Simulation summary

We ran HSE06+D3(BJ) on NbMo2Se4Te2 (P3m1) and found that its net magnetic moment is 0.93 μB/formula unit. We ran r2SCAN+rVV10 on Mg9CdZn10O20 (Pm) and found that its net magnetic moment is 0.00 μB/formula unit. When half-Heusler SnPdZr is calculated with r2SCAN+rVV10, the net magnetic moment is 0.00 μB/formula unit. We ran r2SCAN+rVV10 on 3R-MoSe2 (R3m) and found that its net magnetic moment is 0.00 μB/formula unit. We ran r2SCAN on TlCo2F6 (P1, No. 1) and found that its net magnetic moment is 0.00 μB/formula unit. When PaLi2Se3 (Immm, No. 71) is calculated with r2SCAN, the net magnetic moment is 0.00 μB/formula unit. We ran PBE+D2 on NiMnAl2 (P4/mmm, No. 123) and found that its net magnetic moment is 2.17 μB/formula unit. We ran HSEsol on AgNa15Rb8Sb8Se32 (I-4, No. 82) and found that its net magnetic moment is 0.00 μB/formula unit. When Hf4C2NCl2 (P-3m1) is calculated with r2SCAN+rVV10, the net magnetic moment is 0.00 μB/formula unit. When CeY2Cd9 (Immm) is calculated with PBEsol (remark: another spin order may be lower), the net magnetic moment is 0.99 μB/formula unit. When Cr2SrAs2 (I4/mmm, No. 139) is calculated with BLYP, the net magnetic moment is 0.00 μB/formula unit. When LiNb2O5 (Cmcm) is calculated with r2SCAN, the net magnetic moment is 0.00 μB/formula unit. When H4MnO2Cl2 (C2/m, No. 12) is calculated with HSEsol (remark: other calculations of this phase find no net moment), the net magnetic moment is 5.00 μB/formula unit. When ScBC (P6_3/mmc, No. 194) is calculated with PBE, the net magnetic moment is 0.00 μB/formula unit. When Co4K3O8 (P4mm, No. 99) is calculated with r2SCAN+U, the net magnetic moment is 0.19 μB/formula unit. When MnFeSi4 (P4/mmm) is calculated with r2SCAN, the net magnetic moment is 0.00 μB/formula unit.